First-principles data

When Nb₂VSe₂S₄ (P3m1, no. 156) is calculated with r2SCAN+rVV10, the mean atoms-in-molecules (AIM) basin volume for Nb is 12.6 Å^3, the mean atoms-in-molecules (AIM) basin volume for V is 9.9 Å^3, the mean atoms-in-molecules (AIM) basin volume for Se is 27.1 Å^3 and the mean atoms-in-molecules (AIM) basin volume for S is 24.1 Å^3. When YSc₂Ga₄ (Immm, no. 71) is calculated with r2SCAN, the mean atoms-in-molecules (AIM) basin volume for Y is 16.6 Å^3, the mean atoms-in-molecules (AIM) basin volume for Sc is 12.9 Å^3 and the mean atoms-in-molecules (AIM) basin volume for Ga is 25.1 Å^3. When Sc₅Ir₄Pd (P4/mmm, no. 123) is calculated with r2SCAN, the mean atoms-in-molecules (AIM) basin volume for Sc is 9.7 Å^3, the mean atoms-in-molecules (AIM) basin volume for Ir is 24.0 Å^3 and the mean atoms-in-molecules (AIM) basin volume for Pd is 23.5 Å^3. When Sr₃Ca₁₂Al (P4/mmm, no. 123) is calculated with r2SCAN, the mean atoms-in-molecules (AIM) basin volume for Sr is 32.4 Å^3, the mean atoms-in-molecules (AIM) basin volume for Ca is 42.4 Å^3 and the mean atoms-in-molecules (AIM) basin volume for Al is 72.5 Å^3. We ran r2SCAN+rVV10 on ThPoSe (Pnma, no. 62) and found that its mean atoms-in-molecules (AIM) basin volume for Th is 22.6 Å^3, its mean atoms-in-molecules (AIM) basin volume for Po is 37.4 Å^3 and its mean atoms-in-molecules (AIM) basin volume for Se is 27.5 Å^3. When K₂SrP₂O₇ (P2₁/c, no. 14) is calculated with r2SCAN, the mean atoms-in-molecules (AIM) basin volume for K is 19.8 Å^3, the mean atoms-in-molecules (AIM) basin volume for Sr is 17.4 Å^3, the mean atoms-in-molecules (AIM) basin volume for P is 2.9 Å^3 and the mean atoms-in-molecules (AIM) basin volume for O is 17.4 Å^3. We ran r2SCAN on LaRh₂Al₉ (I4₁/amd, no. 141) and found that its mean atoms-in-molecules (AIM) basin volume for La is 22.7 Å^3, its mean atoms-in-molecules (AIM) basin volume for Rh is 32.4 Å^3 and its mean atoms-in-molecules (AIM) basin volume for Al is 12.6 Å^3. We ran r2SCAN+rVV10 on C₆H₃ClN₂O₄ (P2₁2₁2₁, no. 19) and found that its mean atoms-in-molecules (AIM) basin volume for C is 9.9 Å^3, its mean atoms-in-molecules (AIM) basin volume for H is 5.6 Å^3, its mean atoms-in-molecules (AIM) basin volume for O is 15.8 Å^3, its mean atoms-in-molecules (AIM) basin volume for N is 6.8 Å^3 and its mean atoms-in-molecules (AIM) basin volume for Cl is 28.7 Å^3. We ran r2SCAN+U on ZnCr(BO3)2 (R-3) and found that its mean atoms-in-molecules (AIM) basin volume for Zn is 8.6 Å^3, its mean atoms-in-molecules (AIM) basin volume for Cr is 6.8 Å^3, its mean atoms-in-molecules (AIM) basin volume for B is 1.4 Å^3 and its mean atoms-in-molecules (AIM) basin volume for O is 11.6 Å^3. We ran r2SCAN on RbDyO₂ (R3̄m, no. 166) and found that its mean atoms-in-molecules (AIM) basin volume for Rb is 22.9 Å^3, its mean atoms-in-molecules (AIM) basin volume for Dy is 13.9 Å^3 and its mean atoms-in-molecules (AIM) basin volume for O is 15.7 Å^3. When NaBaAgSnSe4 (I-4) is calculated with r2SCAN+rVV10, the mean atoms-in-molecules (AIM) basin volume for Na is 10.5 Å^3, the mean atoms-in-molecules (AIM) basin volume for Ag is 24.8 Å^3, the mean atoms-in-molecules (AIM) basin volume for Ba is 28.4 Å^3, the mean atoms-in-molecules (AIM) basin volume for Sn is 20.0 Å^3 and the mean atoms-in-molecules (AIM) basin volume for Se is 36.2 Å^3. When LaCoCu (P21/c) is calculated with r2SCAN, the mean atoms-in-molecules (AIM) basin volume for La is 22.0 Å^3, the mean atoms-in-molecules (AIM) basin volume for Co is 17.1 Å^3 and the mean atoms-in-molecules (AIM) basin volume for Cu is 18.2 Å^3.